Calculated properties

According to r2SCAN, Mg2Zn3O5 (space group Imm2) has a volume of the conventional unit cell of 236.2 Å³ and a number of formula units Z of 2.